Simulation summary

At the r²SCAN level, Pd4Te3Se2 (C2/m) shows a width of hyperbolic range of 0.00 eV and a mean interband ε2 from 800 to 2500 nm of 62. At the r²SCAN level, PbFe3 (P6_3/mmc) (using the Fe3Sn cell parameters) shows a mean distance to the nearest neighbour of 2.505 Å and a mean distance from the Pb site to its 12 nearest neighbours of 2.775 Å.